r²SCAN+rVV10 run on monoclinic Ag2Al2Te3Se in C2 finished: electron effective mass m* = 0.16 m0
HISS run on cubic Mg3CdPt4In4 in P-43m finished: calculated band-gap energy = 0.00 eV
r²SCAN+rVV10 run on orthorhombic ordered InAs0.25P0.75 in Amm2, (010)-oriented surface, In2AsP-terminated, with In2P2 beneath and, on the other side, In2P2-terminated, with In2AsP beneath finished: averaged surface energy E_surf = 0.80 J/m2, half the trace of the mean surface stress tensor (tensile positive) = 0.5 N/m
r2SCAN run on rhombohedral K7CaY2B15O30 in R32 finished: closest B–O contact distance = 1.33 Å, closest Y–O contact distance = 2.21 Å, closest Ca–O contact distance = 2.36 Å, closest K–O contact distance = 2.72 Å
MACE-MPA-0 (machine-learned potential) run on tetragonal La6Sn3S2 in I4/mmm finished: elastic stiffness c11 = 70.69 GPa, elastic stiffness c12 = 25.13 GPa, elastic stiffness c13 = 33.48 GPa, elastic stiffness c33 = 74.38 GPa, elastic stiffness c44 = -1.58 GPa
r2SCAN run on ZnInRhO4 in Imma finished: gravimetric heat capacity at constant volume (298 K) = 0.387 J/(g K)
r²SCAN+U shifted to the HSE06 gap run on monoclinic MnInTeO6 in Pc finished: calculated excess of the optical onset over the energy gap = 0.45 eV, photon energy hν at the 10 per micron onset of direct absorption = 2.77 eV, α_dir(589 nm) = 0.00 per μm, maximum theoretical PV efficiency for a 0.5-micrometer-thick absorber (direct absorption only) = 6.2 %
r2SCAN run on TlPb in P4/mmm finished: calculated band-gap energy = 0.00 eV